DFT results

According to r2SCAN meta-GGA, La2AuP2O (space group C2/m, no. 12) has a density of states at the Fermi level with spin-orbit coupling of 0.02 per eV per atom.
According to r2SCAN meta-GGA, Pd5Ge (space group C2/m) has a mean ε2 over 800–2500 nm (interband only, no Drude term) of 53.
According to r²SCAN + SOC, KLuPo2 (space group R-3m, no. 166) has a spin-splitting energy ΔE (VB) of 0.00 meV, a VB spin-splitting coefficient α of 0.00 eV Å, a spin-splitting energy ΔE (CB) of 0.00 meV and a CB spin-splitting coefficient α of 0.00 eV Å.
According to DFT-LDA, the (010) face of KCl2 (space group C2/m, no. 12) (t_film = 10.8 Å) has a surface electron affinity (EA) of 3.77 eV.
At the r2SCAN meta-GGA level, Nb4Rh5As5 (space group I-4, no. 82) shows an in-plane electron effective mass m*ab of 0.91 mₑ and a me*[001] of 0.35 mₑ.
According to r2SCAN meta-GGA, Sr3Ca3Ga4 (space group Amm2, no. 38) has a modulus of hydrostatic compression of 29.9 GPa.
According to r2SCAN meta-GGA, Ta3C (space group R-3m, no. 166) has a modulus of rigidity of 53 GPa and an E-modulus of 147 GPa.
According to r²SCAN + SOC, Hg2GeSe4 (space group I-4, no. 82) (remark: The undoped crystal's own electrons and holes change the coefficient by 10 μV/K or more up to 10¹⁹ per cm³ at 900 K, and the second set's often at heavier doping and lower temperature too. Those values hang on the gap, and on giving electrons and holes the same relaxation time. r2SCAN usually makes a gap too narrow. HSE06 gives these bands a gap of 1.14 eV) has an electrical conductivity per relaxation time σ/τ of the undoped material at 600 K of 0.0040 ×10¹⁸ per Ω m s and an electrical conductivity per relaxation time σ/τ of the undoped material at 900 K of 0.077 ×10¹⁸ per Ω m s.